Computed values

[EAM (force field)] Ag₅Cu₂ (I4/mmm, tetragonal): volume of the conventional unit cell = 221.4 Å³, number of atoms in the cell = 14
[PBE+D3(BJ)] cadmium monosulfide (CdS) (P6̄m2, hexagonal): unit cell volume = 41.24 Å³, number of formula units Z = 1
[DFT (PBE)] ScMg5Pt6Sn3 (P3m1): unit cell volume = 293.6 Å³, number of formula units Z = 1, volume per atom = 19.57 Å³
[r2SCAN+U] La₂CuTiO₆ (P2₁/c, monoclinic): cell volume (20 atoms) = 247.0 Å³, volume per atom = 12.35 Å³
[DFT (PBEsol)] sodium bismuth disulfide (NaBiS₂) (R3̄m, rhombohedral): unit cell volume (hexagonal axes, 12 atoms) = 281.4 Å³, volume per atom = 23.45 Å³
[DFT (PBEsol)] rock-salt lutetium(III) nitride: unit-cell volume = 104.5 Å³, number of atoms in the cell = 8, volume per atom = 13.06 Å³
[DFT (r2SCAN)] CoPS (Pmn21): unit-cell volume = 80.71 Å³, number of formula units Z = 2
[DFT (r2SCAN)] Ti₃BeC (Pm3̄m, cubic): volume of the conventional unit cell (Z = 1) = 69.15 Å³
[DFT (PBE)] SrRuO3 (Cmcm): volume of the conventional unit cell (Z = 4) = 249.0 Å³, volume per atom = 12.45 Å³
[DFT (r2SCAN)] AcVO4 (I41/amd): unit cell volume = 392.2 Å³, number of atoms in the cell = 24, volume per atom = 16.34 Å³
[DFT (PBEsol)] FeCoP (Pnma, orthorhombic): volume of the unit cell (12 atoms) = 125.6 Å³
[vdW-DF-cx] CaCo2SiGe (I4mm): volume of the conventional unit cell (Z = 2) = 152.4 Å³